First-principles data

According to PBEsol, with HSE06's band energies, ordered CdSe0.5S0.5 (space group P3m1) has a momentum relaxation time τ_m for holes of 20 fs, a c-axis hole mobility (tetragonal, trigonal or hexagonal crystal) of 18 cm² V⁻¹ s⁻¹, a full-matrix-element hole mobility along the axis where it is largest of 67 cm² V⁻¹ s⁻¹, a p-type Seebeck coefficient magnitude predicted by that model for 10¹⁸ carriers/cm³ of 420 μV/K, a m*_DOS,h (HSE06 bands) of 0.72 m₀ and an in-plane (basal) mobility of electrons in a uniaxial crystal of 610 cm² V⁻¹ s⁻¹.